Calculated properties

## cubic Laves phase LaRh2
MACE-MPA-0 (a learned potential that was trained on PBE), at its own relaxed structure and not DFT's results
conventional cell volume: 460.6 Å³
number of formula units Z: 8

## trigonal molybdenum sulfoselenide [No. 164]
GFN1-xTB (tight binding) results
remark: doubtful: it relaxed to a cell whose proportions differ from the given one's by over 8%
conventional cell volume (Z = 4): 227.9 Å³

## Rb4AgCuTiF12 [I41md]
r2SCAN+U results
conventional cell volume: 1284 Å³
number of formula units Z: 4
volume per atom: 16.89 Å³

## PX-phase lead(II) titanate
r²SCAN results
conventional cell volume: 588.4 Å³
number of formula units Z: 8

## ErAgOS [I-4m2]
SevenNet-l3i5 (machine-learned potential) results
conventional cell volume: 286.3 Å³
number of atoms in the cell: 16
volume per atom: 17.89 Å³

## Te3MoO12 [Pmmm]
PBEsol results
conventional cell volume (Z = 1): 218.8 Å³

## rhombohedral AgAl2Sc3Se8 [No. 160]
r2SCAN+D3(BJ)-ATM+SOC results
conventional cell volume (hexagonal axes): 989.6 Å³
number of formula units Z: 3
volume per atom: 23.56 Å³

## LiMgH2(BH4) [P-1]
r²SCAN results
conventional cell volume (18 atoms): 165.8 Å³